Calculated properties

Task: estimate the r2SCAN with HSE06 band edges result for a Li-on-In antisite in trigonal Mo3InLiO8 (P3m1) (remark: further charges may be stable).
Answer: no. of unpaired e⁻ (charge -1) 1 and no. of unpaired e⁻ (charge -2) 0.00

Task: estimate the r2SCAN with HSE06 band edges result for interstitial H in monoclinic InTaP2O12S (Cc).
Answer: no. of unpaired e⁻ (charge +1) 0.00, no. of unpaired e⁻ (charge 0) 1 and no. of unpaired e⁻ (charge -1) 0.00

Task: estimate the r2SCAN with HSE06 band edges result for Y-site Mg in monoclinic Y2Ba2O5 (C2/m).
Answer: no. of unpaired e⁻ (charge +1) 0.00, no. of unpaired e⁻ (charge 0) 1 and no. of unpaired e⁻ (charge -1) 0.00

Task: estimate the r2SCAN+rVV10 with HSE06 band edges result for Mg-site Cr in rhombohedral ordered Mg0.2Cd0.8Te (R3m).
Answer: no. of unpaired e⁻ (charge +1) 3, no. of unpaired e⁻ (charge 0) 4 and no. of unpaired e⁻ (charge -1) 5

Q: What does r2SCAN with HSE06 band edges give for an O vacancy in monoclinic dibismuth trimolybdenum dodecaoxide (P2_1/c) (Wyckoff 4e, x = 0.3, y = 0.03, z = 0.91) (remark: further charges may be stable)?
A: The no. of unpaired e⁻ (charge +2) is 0.00 and the no. of unpaired e⁻ (charge +1) is 1.

Q: What does r2SCAN with HSE06 band edges give for a W-on-Ca antisite in tetragonal barium calcium tungstate (I4/m) (remark: further charges may be stable)?
A: The no. of unpaired e⁻ (charge +4) is 0.00 and the no. of unpaired e⁻ (charge +3) is 1.

Task: estimate the r2SCAN with HSE06 band edges result for Nb on Si's site in CdSiAsP (I212121).
Answer: no. of unpaired e⁻ (charge +1) 0.00, no. of unpaired e⁻ (charge 0) 1 and no. of unpaired e⁻ (charge -1) 2

Q: What does r2SCAN with HSE06 band edges give for an O interstitial in tetragonal strontium tungstate (P4/nbm) (remark: further charges may be stable)?
A: The no. of unpaired e⁻ (charge +2) is 0.00, the no. of unpaired e⁻ (charge +1) is 1, the no. of unpaired e⁻ (charge 0) is 0.00 and the no. of unpaired e⁻ (charge -2) is 0.00.